TaNbCN in P3m1 | BLYP | unit cell volume (4 atoms) 47.28 Å³ | volume per atom 11.82 Å³
Nb₃As₅O₁₅ in Pnc2 | r2SCAN+rVV10 | volume of the unit cell (46 atoms) 617.3 Å³
Ba2YTaO6 in I4/m | r2SCAN meta-GGA | unit cell volume 301.8 Å³ | number of formula units Z 2 | volume per atom 15.09 Å³
AgBiAsCl in R3m | PET-MAD-S 1.6+D3(BJ) (machine-learned potential) | unit-cell volume (hexagonal axes) 295.1 Å³ | number of atoms in the cell 12